Calculated properties

r²SCAN+rVV10 with HSE06 band edges gives the KF(100) [Fm-3m]/PbTi3O7(100) [P21/m] interface a ΔE_v (KF relative to PbTi3O7) of -3.34 eV and a ΔE_c (KF relative to PbTi3O7) of 1.77 eV. DFT-HSE06 predicts that a vacancy of Sn next to a vacancy of Sn in alpha-SnO [P4/nmm] (remark: v_Sn–v_Sn(-4) may not be converged) has an E_b (positive means attraction) for v_Sn^-2 + v_Sn^-2 → (v_Sn-v_Sn)^-4 of -0.45 eV.